First-principles data

HSE06 gives a neutral In-on-Mg antisite (13-fold site) in hexagonal In2Mg6Zn in No. 189 (27-atom supercell, elemental reference states) (remark: doubtful: it includes the strain energy of another functional's geometry) a formation energy E_f of 0.28 eV. HSE06 gives a neutral P-on-As antisite in InAl3P3As in C2 (48-atom cell, from the pure elements) (remark: doubtful: it includes the strain energy of another functional's geometry) a formation energy E_f of -0.25 eV. r2SCAN+rVV10 gives a neutral O interstitial in W2CrTeO12 in P1 (32-atom cell, from the pure elements) (remark: doubtful: it includes the strain energy of another functional's geometry) a formation energy E_f of 1.61 eV. r²SCAN predicts that a neutral vacancy on the Cd sublattice in rhombohedral ordered Mg0.5Cd0.5S in No. 160 (cadmium chemical potential at its upper limit) has a formation energy E_f of 4.53 eV.